Simulation summary

Ba3AlSb3 in Cmce
functional: G₀W₀@r²SCAN
theoretical excess of the least direct gap over the band gap by G0W0, before the exciton: 0.00 eV

Hf5Sn7O24 in P2
functional: G₀W₀@r²SCAN
theoretical excess of the least direct gap over the band gap by G0W0, before the exciton: 0.00 eV